First-principles data

compound  space group  system  functional  remark  result  expt.
O4WZn2  C2/c  -  r²SCAN+U  -  EFG tensor eigenvalue V_zz for Zn -10.6 ×10²¹ V/m²; η of the EFG at Zn 0.30; Zn quadrupolar coupling magnitude 31.2 MHz; highest nuclear quadrupole resonance frequency of zinc 9.18 MHz; EFG tensor eigenvalue V_zz for W 17.5 ×10²¹ V/m²; η of the EFG at W 0.93  -
trirhenium nonachloride  R-3m  -  r²SCAN+D3  -  ΔH_f -0.90 eV per atom  formation enthalpy -789 kJ/mol for Re3Cl9 (hexagonal, 298 K)
Au3Pd4Zr  I4/mmm  -  r2SCAN meta-GGA  -  volume 16.5 A^3/atom  -
LaRh3/Si(100)  -  -  r2SCAN meta-GGA  -  γ_int -1.55 J/m²  -
CaO3Pd  P6322  -  DFT (PBEsol)  without LO-TO splitting  highest-frequency Γ mode without LO–TO splitting 609 1/cm  -
Ca2Ga3Pd4  Cmce  (131) facet  r2SCAN meta-GGA  -  workfunction 3.93 eV  -
FeLi2O6Os  R3  -  HSE06 hybrid DFT  -  max abs(m) in Fe atomic spheres 3.92 μB; max abs(m) in Os atomic spheres 0.43 μB; max abs(m) in O atomic spheres 0.11 μB  -
NbP4Rb6  P63mc  -  r²SCAN+rVV10  -  ΔH_f -0.55 eV per atom  -
HfMgSc  P4/nmm  -  r2SCAN meta-GGA  -  CIELAB lightness L* 83; colour parameter a* -1; b* (CIELAB color) 9; CIELAB chroma C* 9  -
Ru2TaTi2V2Zr  P-4m2  -  optB88-vdW  doubtful: it includes the strain energy of another functional's geometry  ΔH_f -0.26 eV per atom  -
Pb(SeH)I  P63mc  -  r²SCAN with spin–orbit coupling  -  valence-band spin splitting 120 meV; conduction-band spin splitting Δ_c 51 meV; conduction-band spin-splitting constant α 0.81 eV Å  -
niobium iron antimonide  F-43m  (110) facet, NbFeSb termination above NbFeSb, from the bulk band edges  r2SCAN meta-GGA  -  surface electron affinity 3.53 eV  -
LaZnPO  P4/nmm  La on Zn's site, in the growth that favours it most  r²SCAN with HSE06 band edges  further charges may be stable  E_form at the VBM (q = +1) 1.86 eV; E_form at the VBM (q = 0) 3.29 eV  -
SrHOBr  P63mc  on the lattice of SrHOCl  DFT (PBEsol)  without LO-TO splitting  highest-frequency Γ mode without LO–TO splitting 3615 1/cm  -
amorphous Hf61Ba27W12 oxide  -  -  r²SCAN+rVV10  a learned potential made the glass  density 7.556 g/cm3; Young's modulus 79.808 GPa; average coordination number of the cations 6.457; mean bond length 2.301 Å; per-atom formation energy -3.423 eV per atom  -
BiBO3  P21/c  -  GW (G0W0 from r²SCAN)  -  computed E_g^dir 5.15 eV; quasiparticle renormalization factor Z at the VBM 0.79; Z factor at the conduction band edge 0.83; computed band gap with SOC 4.67 eV; computed lowest direct energy gap with spin–orbit effects 4.77 eV  -